r2SCAN+U predicts that VOF in Cmmm has a magnetic moment of 0.00 μB/formula unit. DFT (r2SCAN) gives Sc2OH4 in R3m a magnetic moment per formula unit of 0.00 μB. DFT (r2SCAN) predicts that Ca3As4 in Ibam has a total magnetic moment of 0.00 μB/formula unit. DFT (r2SCAN) gives Nb3VO8 in Cm a magnetic moment per formula unit of 2.97 μB. DFT (r2SCAN) predicts that Au2Mn in C2/m (remark: another spin order may be lower) has a magnetic moment per formula unit of 4.17 μB. r2SCAN+rVV10 predicts that MnPt3O8 in R-3m has a magnetic moment per formula unit of 0.00 μB. hybrid DFT (HSE06) predicts that Mn4C2PSe in P-6m2 (remark: another spin order may be lower) has a total spin moment per formula unit of 14.90 μB. DFT (LDA) predicts that Fe2Co2Ga in R-3m has a total magnetic moment of 7.20 μB per formula unit. DFT (r2SCAN) gives Ni5SbAs in P4/mmm a total magnetic moment of 0.46 μB per formula unit. r2SCAN+rVV10 predicts that Mn(SCN)2 in C2/m has a magnetic moment of 0.00 μB per formula unit. DFT (LDA) gives Ti3MnO8 in Cm (remark: another spin order may be lower) a net moment m per formula unit of 3.0 μ_B. r2SCAN+rVV10 gives FrAcMnSe3 in Cmcm a net moment of 0.00 μB/formula unit. HSE06+D3 gives CuGa3As2Te2 in Fmm2 a net magnetic moment of 0.00 μB/formula unit. DFT (r2SCAN) gives Mo2Co3Pt3 in P-4m2 (remark: another spin order may be lower) a total magnetic moment of 5.64 μB/formula unit. DFT (PBEsol) gives Ba2Cu2Cr2TeS5 in Pm (remark: another spin order may be lower) a total magnetic moment of 5.99 μB per formula unit. DFT (PBE) gives ScReC2 in P63/mmc a magnetic moment of 0.00 μB per formula unit. r2SCAN+rVV10 predicts that GeAs2Se4 in R-3m has a total magnetic moment of 0.00 μB per formula unit. DFT (PBEsol) predicts that AgMnSnSe4 in Imma has a net magnetic moment of 2.6 μB per formula unit. SCAN+rVV10 predicts that MnFeAgAl3 in I4/mmm (remark: doubtful: the cell isn't fully relaxed; another spin order may be lower) has a total magnetic moment of 5.31 μB per formula unit. r2SCAN+rVV10 predicts that Lu3RhO6 in P21/c has a magnetic moment of 0.00 μB/formula unit. r2SCAN+U gives Mg3NiO4 in P4/mmm a total magnetic moment per formula unit of 0.00 μB. DFT (r2SCAN) gives KNb8O14 in Pbam (remark: the magnetic order is undecided) a magnetic moment of 0.99 μB/formula unit. r2SCAN+rVV10 predicts that Hg2GeBi4 in P-42m has a net magnetic moment of 0.00 μB/formula unit. hybrid DFT (HSE06) predicts that ScHfRuCo in P4mm (remark: doubtful) has a total spin moment of 0.33 μB/formula unit.